Simulation summary

## CaC2-type BaO₂
PET-MAD-S 1.6 (machine-learned potential) results
unit cell volume: 98.94 Å³
number of formula units Z: 2

## ZnAu₂Ag₂ (space group C2/m, No. 12)
r²SCAN results
unit cell volume: 167.5 Å³
number of atoms in the cell: 10
volume per atom: 16.75 Å³

## NbHf₂VC₄ (space group Cmmm, No. 65)
r²SCAN results
unit cell volume (16 atoms): 180.9 Å³

## delafossite AlCuO₂ (space group R3̄m, No. 166)
PET-MAD-S 1.6 (machine-learned potential) results
unit cell volume (hexagonal axes, Z = 3): 119.1 Å³
volume per atom: 9.922 Å³

## fcc Ni
PBE results
remark: doubtful
unit cell volume: 43.22 Å³
number of atoms in the cell: 4
volume per atom: 10.81 Å³

## ReK₂H₆ (space group Fm3̄m, No. 225)
PBE results
unit cell volume (36 atoms): 605.9 Å³

## AgPdTiHf (space group P4mm, No. 99)
r²SCAN results
unit cell volume (Z = 1): 69.92 Å³

## ordered Ga₁.₅Al₀.₅O₃ (space group Cmc2₁, No. 36)
HSE06 results
unit cell volume (40 atoms): 418.7 Å³
volume per atom: 10.47 Å³

## Cd₃S₂Se (space group I4̄m2, No. 119)
LDA results
unit cell volume (12 atoms): 301.7 Å³
volume per atom: 25.14 Å³

## MgSnO₄H₂ (space group P4₂/m, No. 84)
r²SCAN results
unit cell volume (Z = 4): 357.8 Å³
volume per atom: 11.18 Å³

## FeCu3Al6 (space group P3m1)
r²SCAN results
unit cell volume (10 atoms): 143.2 Å³

## GaIn₂Sb₂P (space group Imm2, No. 44)
MACE-MPA-0 (machine-learned potential) results
unit cell volume: 366.0 Å³
number of formula units Z: 2
volume per atom: 30.50 Å³

## Ta₂O₅ (space group Cmmm, No. 65)
PET-OMAD-S (machine-learned potential) results
unit cell volume: 192.9 Å³
number of atoms in the cell: 14

## SnBi₂AgSe₅ (space group Cmc2₁, No. 36)
r2SCAN+rVV10 results
unit cell volume (36 atoms): 973.1 Å³
volume per atom: 27.03 Å³

## SnGe₁₂Si (space group R3m, No. 160)
PBEsol results
unit cell volume (hexagonal axes): 982.9 Å³
number of formula units Z: 3
volume per atom: 23.40 Å³

## SbS₃ (space group Cmcm, No. 63)
HSE06+D3(BJ) results
unit cell volume: 328.2 Å³
number of formula units Z: 4

## Ga₂Cu₂Sc₃ (space group Immm, No. 71)
r²SCAN results
unit cell volume: 247.8 Å³
number of atoms in the cell: 14

## ScCaGe (space group P4/nmm, No. 129)
r²SCAN results
unit cell volume (Z = 2): 149.3 Å³
volume per atom: 24.88 Å³

## TiSiC₂ (space group Pmc2₁, No. 26)
HSE06 results
unit cell volume: 90.44 Å³
number of formula units Z: 2
volume per atom: 11.31 Å³

## Mg₇CdS₆Se₂ (space group P3m1, No. 156)
SevenNet-0 (machine-learned potential) results
unit cell volume: 391.0 Å³
number of formula units Z: 1
volume per atom: 24.44 Å³

## FeK₂F₅ (space group C2/m, No. 12)
r²SCAN results
unit cell volume (32 atoms): 474.6 Å³

## LuAgSe2 (space group P-421m)
PET-OMat-S+D3(BJ) (machine-learned potential) results
unit cell volume: 179.9 Å³
number of formula units Z: 2

## SnSi₅ (space group Pm, No. 6)
PBEsol results
unit cell volume (12 atoms): 265.5 Å³

## rocksalt PbTe (space group Fm3̄m, No. 225)
r2SCAN+D4 results
unit cell volume (Z = 4): 275.8 Å³

## AlGa₃P₃As (space group Cm, No. 8)
PBEsol results
unit cell volume (16 atoms): 332.6 Å³

## AuK₅O₂Te (space group P4/mmm, No. 123)
BLYP results
unit cell volume (Z = 1): 289.8 Å³
volume per atom: 32.20 Å³

## AuRb₃CsBr₃ (space group Amm2, No. 38)
r2SCAN+D4 results
unit cell volume (Z = 2): 685.5 Å³

## PtCoSi₂ (space group P2₁, No. 4)
MACE-MPA-0 (machine-learned potential) results
unit cell volume: 101.2 Å³
number of atoms in the cell: 8

## ilmenite-type NbNaO₃ (space group R3̄, No. 148)
HSE06 results
unit cell volume (hexagonal axes): 386.4 Å³
number of formula units Z: 6

## Mn2FeNi (space group P4/mmm)
PBEsol results
unit cell volume: 44.83 Å³
number of formula units Z: 1
volume per atom: 11.21 Å³

## Pt₅Ca (space group P6/mmm, No. 191)
PET-OMat-S (machine-learned potential) results
unit cell volume (Z = 1): 111.4 Å³

## MgVZn6 (space group P4/mmm)
r²SCAN results
unit cell volume (Z = 1): 118.7 Å³
volume per atom: 14.84 Å³